Simulation summary

r²SCAN gives SnNbAsO6 (P312) a conventional cell volume of 106.1 Å³, a number of formula units Z of 1 and a volume per atom of 11.79 Å³. r²SCAN+rVV10 predicts that RbBaHgAs (F-43m) has a conventional cell volume (16 atoms) of 525.6 Å³.